r2SCAN meta-GGA gives Ag₂InAlTe₄ (space group I4̄) a mean static permittivity of 10.7, a mean polar phonon of 23 meV and a mean phonon of 15 meV. r2SCAN meta-GGA predicts that cadmium cyanamide (space group R3̄m) has a mean static permittivity of 10.9, a mean polar phonon of 49 meV and a mean phonon of 65 meV.